Calculated properties

CHGNet 0.3.0 (machine-learned potential) gives bixbyite divanadium trioxide a unit cell volume of 882.6 Å³, a number of formula units Z of 16 and a volume per atom of 11.03 Å³.
MS-PBEl predicts that Ca2ThS4 (space group Cmmm) has a volume of the conventional unit cell (Z = 2) of 397.7 Å³.
r2SCAN gives KAtO3 (space group R3m) a cell volume V (hexagonal axes, Z = 3) of 252.0 Å³.
PET-OMAD-S (machine-learned potential) predicts that chalcopyrite copper gallium ditelluride has a cell volume V of 430.8 Å³ and a number of atoms in the cell of 16.
PET-OMat-S (machine-learned potential) gives NbAlB4 (space group Pmmm) a conventional cell volume of 53.78 Å³ and a number of atoms in the cell of 6.
OFR2 predicts that NbRu3RhAl3 (space group Amm2) has a volume of the unit cell (16 atoms) of 220.6 Å³.
r2SCAN+rVV10 predicts that CsRh2Se2 (space group I4/mmm) has a unit cell volume of 236.6 Å³ and a number of formula units Z of 2.
PBE gives hexagonal lanthanum tribromide a conventional cell volume of 258.3 Å³ and a number of atoms in the cell of 8.
r2SCANh gives Fr3(TeO3)I (space group P3) a unit-cell volume of 317.1 Å³ and a number of formula units Z of 1.
r2SCAN predicts that Mg6ZnInGa (space group P-62c) has a unit cell volume (18 atoms) of 367.8 Å³.
r2SCAN gives Lu7GeNb7WO32 (space group P1) a unit cell volume (Z = 1) of 574.1 Å³ and a volume per atom of 11.96 Å³.
r2SCAN+rVV10 gives C34H24F6MnN4O8 (space group P-1) a unit cell volume (77 atoms) of 740.7 Å³.
AM05 gives Nb3Si (space group Pmmn) a unit cell volume (8 atoms) of 132.1 Å³.
r2SCAN+U predicts that Mg30CrVO32 (space group P4/mmm) has a unit cell volume of 599.7 Å³ and a number of formula units Z of 1.
r2SCAN gives La3SnO2 (space group Fmmm) a cell volume (24 atoms) of 570.2 Å³.
PBEsol predicts that BaScSiF (space group P4/nmm) has a unit cell volume of 195.3 Å³ and a number of formula units Z of 2.